Computed values

Crystal; Symmetry; Method; Result
monoclinic strontium lead selenide (SrPb5Se6); C2/m, No. 12; HSE; cell volume V (Z = 2) 712.7 Å³
rhombohedral RbNa2AsCl6; R-3, No. 148; r²SCAN; "cell volume V (hexagonal axes) 921.8 Å³; number of atoms in the cell 30"